KErS2 in R-3m by r2SCAN+rVV10 (remark: 4f levels left out) => E above hull 0.0 meV atom⁻¹, mass density 4.52 g/cm³
MnTl₃Br₅ in I4/mcm by r2SCAN+U+rVV10 => E above hull 26 meV atom⁻¹, mass density 6.30 g/cm³, SOC-corrected formation energy -0.982 eV/atom
NaLiTe in Pnma by r2SCAN+rVV10 => E above hull 0.0 meV atom⁻¹, cohesive energy (E_coh) 2.92 eV/atom, mass density 3.62 g/cm³, SOC-corrected formation energy -1.159 eV/atom
CdAgYF₆ in P4₂nm by DFT (r2SCAN) => E above hull 99 meV atom⁻¹, cohesive energy (E_coh) 4.47 eV/atom, mass density 4.76 g/cm³
MoCaLiF₆ in P4₂nm by r2SCAN+U => E above hull 24 meV atom⁻¹, mass density 3.54 g/cm³
PbNa₄Ge₂S₆ in C2 by DFT (r2SCAN) => E above hull 0.0 meV atom⁻¹, cohesive energy (E_coh) 3.51 eV/atom, mass density 3.55 g/cm³, SOC-corrected formation energy -0.985 eV/atom [observed: PbNa4Ge2S6 (monoclinic): density 3.543 g/cm³ (calculated from X-ray cell)]
C₂₀H₁₆N₂O₂ in P1̄ by r2SCAN+rVV10 => E above hull 360 meV atom⁻¹, cohesive energy (E_coh) 5.10 eV/atom, mass density 1.42 g/cm³
TiAg₂TeO₆ in R3 by DFT (r2SCAN) => E above hull 0.0 meV atom⁻¹, cohesive energy (E_coh) 4.45 eV/atom, mass density 6.15 g/cm³, SOC-corrected formation energy -1.468 eV/atom
C₁₅H₁₁NO₄ in P1̄ by r2SCAN+rVV10 => E above hull 225 meV atom⁻¹, cohesive energy (E_coh) 5.32 eV/atom, mass density 1.58 g/cm³
BaKPSe₄ in Pnma by r2SCAN+rVV10 => E above hull 0.0 meV atom⁻¹, cohesive energy (E_coh) 3.71 eV/atom, mass density 4.02 g/cm³
Ga₂InTlBr₈ in I4̄m2 by r2SCAN+rVV10 => E above hull 41 meV atom⁻¹, cohesive energy (E_coh) 2.82 eV/atom, mass density 4.18 g/cm³, SOC-corrected formation energy -0.887 eV/atom
calcium bromide iodide (CaIBr) in P2₁/m by r2SCAN+rVV10 => E above hull 9 meV atom⁻¹, cohesive energy (E_coh) 3.78 eV/atom, mass density 3.68 g/cm³, SOC-corrected formation energy -2.053 eV/atom
palladium(II) diphosphate (Pd₂P₂O₇) in C2/c by DFT (r2SCAN) => E above hull 0.0 meV atom⁻¹, cohesive energy (E_coh) 4.81 eV/atom, mass density 4.61 g/cm³
CaTe₂F₁₀ in C2/c by r2SCAN+rVV10 => E above hull 9 meV atom⁻¹, cohesive energy (E_coh) 3.97 eV/atom, mass density 4.56 g/cm³, SOC-corrected formation energy -2.717 eV/atom
Rb5TlCl6 in C2/m by r2SCAN+rVV10 => E above hull 10 meV atom⁻¹, cohesive energy (E_coh) 3.29 eV/atom, mass density 3.38 g/cm³, SOC-corrected formation energy -2.079 eV/atom
LiNpO₆As in P1̄ by r2SCAN+U => E above hull 0.0 meV atom⁻¹, mass density 5.36 g/cm³
Tc₂KRb₃O₈ in P3̄m1 by DFT (r2SCAN) => E above hull 8 meV atom⁻¹, cohesive energy (E_coh) 4.57 eV/atom, mass density 3.73 g/cm³
C₁₈H₁₈ClNO in P1̄ by r2SCAN+rVV10 => E above hull 192 meV atom⁻¹, cohesive energy (E_coh) 4.96 eV/atom, mass density 1.37 g/cm³
C₄H₁₂Cl₂PdS₂ in P2₁/c by r2SCAN+rVV10 => E above hull 23 meV atom⁻¹, cohesive energy (E_coh) 3.73 eV/atom, mass density 2.14 g/cm³
calcium orthosilicate (Ca₂SiO₄) in P2₁/m by DFT (r2SCAN) => E above hull 77 meV atom⁻¹, cohesive energy (E_coh) 6.14 eV/atom, mass density 3.15 g/cm³ [observed: Ca2SiO4 (monoclinic (belite), P21/c): density 3.28 g/cm³]
UK₂RbCl₆ in R3 by r2SCAN+U => E above hull 38 meV atom⁻¹, mass density 2.85 g/cm³
GeVMoO₆ in Pc by r2SCAN+U => E above hull 16 meV atom⁻¹, mass density 5.69 g/cm³
Ag₂SrTe₂ in C2/c by r2SCAN+rVV10 => E above hull 92 meV atom⁻¹, cohesive energy (E_coh) 3.43 eV/atom, mass density 6.12 g/cm³, SOC-corrected formation energy -0.765 eV/atom
CeOI₂ in R3m by r2SCAN+rVV10 => E above hull 30 meV atom⁻¹, cohesive energy (E_coh) 4.74 eV/atom, mass density 6.24 g/cm³, SOC-corrected formation energy -2.218 eV/atom